First-principles data

formula & space group & theory & remark & result \\
\hline
CrBr3 & R-3, #148 & BLYP & it relaxed far from the starting structure & conventional cell volume (hexagonal axes) 1283 Å³; number of formula units Z 6 \\
TiO2 & P6222 & DFT (PBE) & - & conventional cell volume (Z = 3) 180.8 Å³ \\
BaZnIn2Sn & I4mm, #107 & r2SCAN meta-GGA & - & conventional cell volume 278.3 Å³; number of formula units Z 2 \\
In5GaAsPSb4 & Cm, #8 & r2SCAN meta-GGA & - & conventional cell volume (24 atoms) 750.7 Å³ \\
Co3IrN & Pm-3m, #221 & r2SCAN meta-GGA & - & conventional cell volume (Z = 1) 53.45 Å³ \\
Sc6Zn6Sn2Si & C2/m & DFT (PBEsol) & - & conventional cell volume 536.2 Å³; number of formula units Z 2 \\
AlBSb2 & P-4m2 & r2SCAN meta-GGA & - & conventional cell volume 94.70 Å³; number of atoms in the cell 4 \\
La2ZnTiO6 & C2/m, #12 & HSE06 hybrid DFT & - & conventional cell volume 245.4 Å³; number of formula units Z 2 \\
NbCo3 & P6_3mc, #186 & r2SCAN meta-GGA & - & conventional cell volume 301.4 Å³; number of formula units Z 6; volume per atom 12.56 Å³ \\
La2Rh6BC & Fm-3m, #225 & HISS & - & conventional cell volume 599.4 Å³; number of formula units Z 4 \\
MgYSc2O & P4/mmm, #123 & r2SCAN meta-GGA & - & conventional cell volume (Z = 1) 97.63 Å³ \\
CaNi2Zn2 & I4/mmm, #139 & r2SCAN meta-GGA & - & conventional cell volume 161.5 Å³; number of atoms in the cell 10 \\